Simulation summary

According to DFT (PBEsol), GaAlN2 in R-3m has a conventional cell volume (hexagonal axes) of 106.1 Å³, a number of formula units Z of 3 and a volume per atom of 8.842 Å³. According to r²SCAN+rVV10, YCl in F-43m has a conventional cell volume (8 atoms) of 236.6 Å³.